First-principles data

| crystal | space group | method | result |
|---|---|---|---|
| Fe3 Pd1 | P4/mbm | r2SCAN | unit cell volume (Z = 2) 103.9 Å³; volume per atom 12.99 Å³ |
| Bi1 Nb1 O6 Pb2 | P4/mmm | WC | unit cell volume 152.9 Å³; number of formula units Z 1 |
| B4 Ru1 Zr1 | Pbam | r2SCAN | unit cell volume (24 atoms) 228.0 Å³; volume per atom 9.500 Å³ |
| spinel CdAl2S4 | Fd-3m | PBEsol | unit cell volume 1078 Å³; number of atoms in the cell 56 |
| Mg2SiO4 | Fd-3m | LDA | unit cell volume (Z = 8) 514.8 Å³ |
| Al4 Cd1 O1 Sb4 | R3m | PBEsol | unit cell volume (hexagonal axes) 800.1 Å³; number of formula units Z 3 |
| Mo1 N2 W1 | P3m1 | PBEsol | unit cell volume (4 atoms) 46.12 Å³ |
| Mg1 Rb1 Sb1 | P4/nmm | rSCAN | unit cell volume (Z = 2) 204.6 Å³ |
| Ga1 S3 Sr1 | P2_1/c | r2SCAN | unit cell volume 471.2 Å³; number of formula units Z 4; volume per atom 23.56 Å³ |
| rock-salt SnSe | Fm-3m | r2SCAN | unit cell volume (8 atoms) 216.9 Å³; volume per atom 27.11 Å³ |
| Cd3GeCl8 | R-3m | r²SCAN+rVV10 | unit cell volume (hexagonal axes, 36 atoms) 896.8 Å³ |
| Al3 As1 P1 Sb1 | P3m1 | LDA | unit cell volume 140.5 Å³; number of atoms in the cell 6 |
| zinc-blende GaP | F-43m | PBE+D3 | unit cell volume (Z = 4) 164.4 Å³ |
| C1 Ti1 V1 Zn1 | P6_3mc | r2SCAN | unit cell volume (8 atoms) 101.5 Å³ |
| P2Se3 | P21/c | PBE+D3(BJ) | unit cell volume (Z = 4) 466.7 Å³ |
| C2H8IN | C2/m | PET-MAD-S 1.6+D3(BJ) (machine-learned potential) | unit cell volume 535.8 Å³; number of formula units Z 4 |